formula  symmetry  method  unscreened plasma frequency [eV]  RMS Fermi velocity [×10⁵ m/s]  figure of merit ρ_0λ [×10⁻¹⁶ Ω m²]  lowest Drude plasma frequency [eV]  maximum plasma frequency [eV]  product of resistivity and electron mean free path along the most favourable axis [×10⁻¹⁶ Ω m²]
Zr12ZnIn3  P4/mmm  r2SCAN  3.23  3.17  15.8  3.22  3.26  15.8